Computed values

formula & space group & system & theory & remark & result \\
\hline
LiAl(NH2)4 (lithium tetraamidoaluminate) & P21/c, no. 14 & missing N atom, site 4e at 0.21 0.54 0.23, in equilibrium with the phases into which the crystal would decompose & r2SCAN+rVV10 with HSE06 band edges & further charges may be stable & E_f(q = +1, EF = E_VBM) -0.68 eV \\
w-aluminum nitride & - & Ni incorporated on the Al sublattice & HSE06 & - & zero-phonon line energy E_ZPL for capture of an electron by the defect with charge 0 3.42 eV; Franck–Condon shift for electron capture at charge 0 0.69 eV; mean phonon energy Eph for capture of an electron by the 0 charge state 90 meV; lower bound on the electron–phonon coupling strength (Huang–Rhys S) for electron capture at defect charge 0 7.7; classical electron capture barrier for charge state 0 2.67 eV; emission peak energy for radiative electron capture in charge state 0 2.72 eV \\